First-principles data

Nb2ZrSi2 in P4/mbm / r2SCAN / elastic constant C11 366 GPa / elastic constant C12 89.6 GPa / elastic constant C13 103 GPa / elastic constant C33 304 GPa / elastic constant C44 125 GPa / elastic constant C66 114 GPa
InAu in P63/mmc / r2SCAN / worst-axis ρ0λ 9.49 ×10⁻¹⁶ Ω m²
Cd4ScZr3 in I4mm, in the unit cell of Zr3ScAu4 / HISS+SOC / calculated energy band gap 0.00 eV
CdS in P63mc / r²SCAN and r²SCAN+rVV10 / electronic contribution to the dielectric constant 5.46 / ionic part of the relative permittivity 3.38 / optical index n 2.34 / Δn 0.003 / electronic zero-frequency reflectivity R(0) 0.160 / electronic part of the polarisability (αel) 7.14 Å³ per formula unit [observed: CdS (hexagonal, P63mc): size of the birefringence 0.023 (at 589 nm); CdS (wurtzite, P63mc): electronic permittivity 5.4, refractive index 2.506 (at 589 nm, 293 K)]
monoclinic NaSbS2, antimony-on-sulfur antisite defect (SbS) / r²SCAN with HSE06 band edges / no. of unpaired e⁻ (charge +3) 0.00 / no. of unpaired e⁻ (charge +1) 0.00 / no. of unpaired e⁻ (charge 0) 1 / no. of unpaired e⁻ (charge -1) 0.00
cubic V3Sb(111) on a fcc Rh(111) substrate / r²SCAN+rVV10 / work of separation per unit area 5.22 J/m² / closest atomic contact across the interface 2.36 Å / work function difference (film minus the substrate) -1.33 eV
Cu3Si in Imm2 / r2SCAN / Cu 3d orbital occupancy per atom 9.7 / DOS-weighted average of E − EF over occupied Cu 3d states -3.65 eV / Si 3p orbital occupancy per atom 3.3 / DOS-weighted average of E − EF over occupied Si 3p states -4.98 eV
SnO2 in P-3m1, sheet, 2 layers thick / r²SCAN+D3(BJ) / cleavage energy Ecl 0.34 J/m²